Computed values

Calculations on YNbCo2Sb2 (Pmn21) with HSE06 hybrid DFT yield a computed least direct gap of 1.41 eV, a computed band gap with spin-orbit coupling of 1.33 eV and a computed least direct gap with spin-orbit coupling of 1.39 eV.
Calculations on the 119Sn Mössbauer spectrum of AuZn2Sn4 (R-3m) with r2SCAN meta-GGA yield a mean isomer shift against CaSnO3 or SnO2 of 2.54 mm/s.
Calculations on Ca3ZnGe2 (Pnma) with r2SCAN meta-GGA yield a density of 3.61 g/cm³.
Calculations on AlB₁₀Ta₄ (P6/mmm) with r2SCAN meta-GGA yield a unscreened plasma energy of free electrons of 6.00 eV, a least unscreened plasma energy over polarisations of 4.89 eV, a plasmonic quality −ε1/ε2 at 633 nm of 0.50, a sunlight absorbed by an opaque piece of 32 %, a daylight through a 10 nm film of 23 % and a width of hyperbolic range of 0.00 eV.
Calculations on Cl₁₃Yb₆ (C2/c) with r2SCAN meta-GGA yield a mean Bader basin volume (Yb) of 16.0 Å³ and a mean Bader basin volume (Cl) of 28.1 Å³.
With r2SCAN + SOC, we obtain for irarsite (IrAsS) (P213) a undoped Seebeck coefficient (900 K) of 155 μV/K.
With r2SCAN+rVV10, we obtain for Se₅SnY₆ (C2/m) a formation energy of -1.88 eV per atom.
Calculations on Al₅In₂P₃Sb₄ (R3m) with SG4 yield a formation energy of -0.10 eV per atom.
Calculations on Ta₂Te₆W (C2/m) with r2SCAN+rVV10 yield a formation energy of -0.29 eV per atom.
Calculations on FeMg₃₀O₃₂Zn (P4/mmm) with r2SCAN+U yield a rms displacement at 298 K (Mg, c) of 0.063 Å, a rms displacement at 298 K (Mg, perpendicular to c) of 0.063 Å, a rms displacement at 298 K (Zn, c) of 0.066 Å, a rms displacement at 298 K (Zn, perpendicular to c) of 0.067 Å, a rms displacement at 298 K (Fe, c) of 0.061 Å and a rms displacement at 298 K (Fe, perpendicular to c) of 0.059 Å.
With r2SCAN meta-GGA, we obtain for Al₂Ca₃Cu₇ (R3̄m) an elastic constant (C11) of 115 GPa, an elastic constant (C12) of 63.2 GPa, an elastic constant (C13) of 54.6 GPa, an elastic constant (C33) of 151 GPa, an elastic constant (C44) of 32.9 GPa and an elastic constant (C14) of 8.2 GPa.
With r2SCAN+rVV10, we obtain for Fr₂Sb₃ (Fmmm) an energy above hull of 18 meV/atom, a density of 5.46 g/cm³ and a formation energy with spin-orbit coupling of -0.462 eV/atom.
With r2SCAN meta-GGA, we obtain for MgAuAl4Ge2 (R-3m) (remark: metallic, and in good metals electrons carry most of the heat) a bulk over shear modulus of 1.95, a longitudinal sound speed of 5.06 km/s, a transverse sound speed of 2.79 km/s, a mean sound speed of 3.11 km/s, a Debye temperature of 346 K and a minimum lattice thermal conductivity of 0.83 W/(m K).
With r2SCAN meta-GGA, we obtain for N₃ScY₂ (P3̄m1) an electron Frohlich coupling of 0.619, an electron polaron binding of 44 meV, an electron polaron mass of 0.26 m_e, a hole Frohlich coupling of 0.870, a hole polaron binding of 63 meV and a hole polaron mass of 0.58 m_e.
With r2SCAN meta-GGA, we obtain for Cu₃La₂MgZn₄ (P4̄m2) a mean Bader charge (La) of 1.46 e, a mean Bader charge (Mg) of 1.44 e, a mean Bader charge (Cu) of -0.70 e and a mean Bader charge (Zn) of -0.56 e.
Calculations on IrSc₅Zn₄ (P4/mmm) with r2SCAN meta-GGA yield a states at Fermi level with spin-orbit coupling of 0.69 per eV per atom and a cohesive energy with spin-orbit coupling of 3.78 eV/atom.